{"formula": "TiP2O6F2", "sg": "P-3m1", "case": "sheet, 3 layers", "xc": "SevenNet-l3i5+D3(BJ) (machine-learned potential)", "cleaving energy [J m-2]": 0.3}
{"formula": "tetragonal MgSc₂Sn", "sg": "P4/mmm", "xc": "LDA", "ΔH_f [eV per atom]": -0.5}
{"formula": "Cu2Au2Se7", "sg": "P-1", "xc": "r2SCAN+rVV10", "density of states effective mass for electrons [m_e]": 1.1, "effective density of states in the conduction band at 300 K [cm^-3]": 3e+19, "CB1–CB2 separation [eV]": 0.26, "hole eff. mass [m_e]": 0.87, "DOS effective mass m*_DOS (holes) [m_e]": 1.9, "N_v at 300 K [cm^-3]": 6.4e+19}
{"formula": "GaP(001) covered by ZrSi₂", "xc": "r2SCAN", "interface energy [J m-2]": 0.18}
{"formula": "monoclinic TaNi₂Te₂Se", "sg": "P2₁/m", "xc": "r2SCAN+rVV10", "absorption cross section per unit volume of a small sphere in water from 400 to 700 nm [μm²/μm³]": 12, "absorption cross section per unit volume of a small sphere in water from 700 to 1350 nm [μm²/μm³]": 5.3}
{"formula": "Ti10VCr", "sg": "P-62m", "case": "1 + 1 superlattice", "xc": "revTPSS", "magnetic moment per atom [μB per atom]": 0.3}
{"formula": "La6Sn2SbSe3", "sg": "C2/m", "case": "119Sn Mössbauer spectrum", "xc": "r2SCAN+rVV10", "Sn Mössbauer shift δ (w.r.t. CaSnO₃ or SnO₂) [mm/s]": 2.00, "quadrupole splitting ΔE_Q of Sn [mm/s]": -0.04, "electric field gradient V_zz at Sn [×10²¹ V/m²]": 0.52, "EFG asymmetry parameter η at the Sn site": 0.15}
{"formula": "hexagonal Mg₃N₂", "sg": "P6₃/mmc", "xc": "r2SCAN", "electron effective mass m* [m_e]": 0.21}
{"formula": "(110) Ca₃Ga₂Si₃O₁₂ garnet surface", "case": "terminated by half a plane of O, with 2 O beneath, from the bulk band edges", "xc": "r2SCAN", "surface electron affinity (EA) [eV]": 2.1}
{"formula": "tetragonal BaPtZn₂Ge", "sg": "I4mm", "xc": "r2SCAN", "barium 5p occupation number per atom": 6.0, "E_F-referenced center of mass of the occupied Ba 5p partial DOS [eV]": -13.31, "platinum 5d occupation number per atom": 9.4, "E_F-referenced center of mass of the occupied Pt 5d partial DOS [eV]": -2.97, "zinc 3d occupation number per atom": 10, "E_F-referenced center of mass of the occupied Zn 3d partial DOS [eV]": -7.25}
{"formula": "monoclinic SrPdGe", "sg": "P2₁/c", "xc": "r2SCAN", "elastic stiffness constant C11 [GPa]": 83.9, "elastic stiffness constant C12 [GPa]": 26.9, "elastic stiffness constant C13 [GPa]": 40.6, "elastic stiffness constant C22 [GPa]": 72.9, "elastic stiffness constant C23 [GPa]": 50.0, "elastic stiffness constant C33 [GPa]": 90.5}
{"formula": "tetragonal Pt₂AuGa", "sg": "P4/mmm", "xc": "r2SCAN", "V/N [A^3/atom]": 15}